First-principles data

* Zr$_{3}$Ir$_{2}$Zn (Pmma, no. 51): r2SCAN (remark: elastically unstable) ρ 11.1 g/cm^3